InRu2Y3 (space group P4/mmm) by PET-MAD-S 1.6 (machine-learned potential) → lowest zone-center optical phonon frequency (negative if imaginary) 65.57 1/cm
Pb4SnSe5 (space group R-3m) by HSE06 hybrid DFT → calculated Eg^dir 0.567 eV
Rh3Ni3Sc2 (space group Pmmm) by r2SCAN meta-GGA → CIELAB lightness L* 79, CIELAB a* -1, CIE 1976 b* coordinate -2, chroma C* 2
C14H26CdN2O12 (space group P-1) by r2SCAN+rVV10 → electron effective mass in a direction tilted 2 degrees from the a axis 2.2 m_0, electron effective mass along a direction 14° from [01−1] 14 m_0
C9H4FeN2O4 (space group P21/c), (001) surface, ending in H (out of CH2) over N (out of CN), C (out of CH), H (out of CH), C (out of CN), N, CH (out of CH2) and C, from the bulk band edges by r2SCAN+rVV10 → surface EA 3.85 eV
C10H14MnO9 (space group P-1) by r2SCAN+rVV10 → 44 component of the elastic stiffness tensor in Voigt notation 18.4 GPa, 55 component of the elastic stiffness tensor in Voigt notation 20.5 GPa, 66 component of the elastic stiffness tensor in Voigt notation 13.8 GPa, 14 component of the elastic stiffness tensor in Voigt notation 0.0 GPa, 15 component of the elastic stiffness tensor in Voigt notation -8.2 GPa, 16 component of the elastic stiffness tensor in Voigt notation -3.3 GPa
SnPt3S3Se5 (space group Pm), +2% biaxial strain in the (001) plane by r2SCAN+D3(BJ) → atomic volume 21.7 A^3/atom
Ba5SnTe6 (space group C2/m), Te on Sn's site, in the growth that favours it most by r2SCAN+rVV10 with HSE06 band edges (remark: further charges may be stable) → energy of formation for net charge +2 with the electron chemical potential at the VBM -0.15 eV, energy of formation for net charge +1 with the electron chemical potential at the VBM 0.74 eV, energy of formation for net charge 0 with the electron chemical potential at the VBM 1.56 eV, energy of formation for net charge -1 with the electron chemical potential at the VBM 2.60 eV, energy of formation for net charge -2 with the electron chemical potential at the VBM 3.65 eV
Ho2CuS2O14Te2 (space group P-1) by r2SCAN meta-GGA (remark: 4f levels left out; 4f moments left out) → slope of Eg versus pressure 35.1 meV/GPa, calculated band gap volume deformation potential -2.10 eV, calculated change in the smallest direct energy gap per unit volumetric strain -2.11 eV, d ln μ/d ln V of the magnetic moment μ -0.09, inverse volume compressibility 59.8 GPa
CdZrMg (space group P4/nmm) by DFT (PBEsol) → lowest zone-center optical phonon frequency (negative if imaginary) 57.55 1/cm, phonon contribution to the basal-plane electrical resistivity at 300 K 19.27 uOhm cm, phonon-limited electrical resistivity ρc at 300 K 53.13 uOhm cm, dimensionless electron–phonon coupling λel-ph 0.581, average distance an electron travels between collisions at 300 K 9.289 nm
ZnPt2MgSr (space group I-4m2) by r2SCAN meta-GGA → real part of the dielectric function at 633 nm 5.0, absorptive part ε2 of the complex permittivity for 633 nm light 15
Ga8Rh2Ni3 (space group Cmmm) by r2SCAN meta-GGA → 3d-projected local density of states at the Fermi level per eV per nickel atom 0.51, 4d-projected local density of states at the Fermi level per eV per rhodium atom 0.52, 4s-projected local density of states at the Fermi level per eV per gallium atom 0.055, 4p-projected local density of states at the Fermi level per eV per gallium atom 0.29
K3Rb3TeS2Se3 (space group R3), uniaxial ε_[1-100] = +1.5%, ε⊥ = 0 by AM05 → calculated bandgap energy 0.87 eV
Na3NpO4 (space group Fmmm) by r2SCAN meta-GGA → bulk-to-shear modulus ratio 1.77, longitudinal sound velocity 4.69 km s⁻¹, shear-wave speed cs 2.66 km s⁻¹, average speed of sound 2.96 km s⁻¹, Debye temperature 373 K, κL,min 1.0 W m⁻¹ K⁻¹
ScPdZnIn (space group F-43m) by r2SCAN meta-GGA → incompressibility 108 GPa
α-quartz silicon(IV) oxide, pair made of C replacing O and C replacing O (C_O–C_O) by r2SCAN meta-GGA → metastable (+1/0) level relative to the valence band maximum 1.26 eV
Mg2RhTe3 (space group P63/mmc) by r2SCAN meta-GGA → crystallographic density Dx 6.08 g/cm^3, decomposition energy ΔEd (compound minus competing phases) 172 meV atom⁻¹, cohesive energy Ec 3.28 eV/atom, DOS(EF) 0.32 per eV per atom
MnY2Na3Se6 (space group C2/m) by r2SCAN meta-GGA → atomic volume 24.3 A^3/atom
CdHgSe2 (space group Pmn21) by r2SCAN + spin-orbit coupling (remark: The undoped crystal's own electrons and holes change the coefficient by 10 μV/K or more up to 10¹⁸ per cm³ at 300 K, up to 10¹⁹ at 600 K and up to 10²⁰ at 900 K, and the second set's often at heavier doping and lower temperature too. Those values, of which some even have their sign reversed, hang on the gap, and on giving electrons and holes the same relaxation time. r2SCAN usually makes a gap too narrow. HSE06 gives these bands a gap of 0.56 eV) → a-axis electrical conductivity per relaxation time σ/τ of the undoped material at 300 K 0.12 ×10¹⁸ per Ω m s, a-axis electrical conductivity per relaxation time σ/τ of the undoped material at 600 K 0.72 ×10¹⁸ per Ω m s, a-axis electrical conductivity per relaxation time σ/τ of the undoped material at 900 K 1.7 ×10¹⁸ per Ω m s, intrinsic electrical conductivity in the b direction divided by the relaxation time at 300 K 0.10 ×10¹⁸ per Ω m s, intrinsic electrical conductivity in the b direction divided by the relaxation time at 600 K 0.64 ×10¹⁸ per Ω m s, intrinsic electrical conductivity in the b direction divided by the relaxation time at 900 K 1.5 ×10¹⁸ per Ω m s
IrGaBaO6 (space group P312) by r2SCAN meta-GGA → distance to the convex hull 83 meV atom⁻¹, cohesive energy Ec 4.83 eV/atom, crystallographic density Dx 6.17 g/cm^3, formation energy per atom including spin-orbit coupling -1.612 eV/atom
FeCoP2O7 (space group P1) by r2SCAN+U shifted to the HSE06 gap → RI at 589 nm (vibration direction 27° from a) 1.73, principal refractive index at 589 nm (axis inclined 32° to c) 1.75, index of refraction at 24° to the b-axis for a wavelength of 589 nm 1.77
InSb(100)/monoclinic HfO2(11-1) by r2SCAN+rVV10 → work of separation W_sep 0.54 J m-2, shortest nearest-neighbour distance across the interface 2.26 Å, interface dipole potential step ΔV 0.49 eV
AlZnAgCa (space group F-43m) by r2SCAN meta-GGA → unscreened free-carrier plasma energy ħω_p 5.73 eV, energy of the lowest-lying plasmon 12.72 eV, plasmonic figure of merit −ε′/ε″ at 633 nm 1.3, solar absorptance at zero transmittance 30 %, visible light transmittance of a 10 nm film 27 %, interband ε2 averaged over 800–2500 nm 27
SnPbSe2 (space group P4/mmm), (001) biaxial strain, ε = +1.6% by r2SCAN meta-GGA → lowest zone-center optical phonon frequency (negative if imaginary) -80.12 1/cm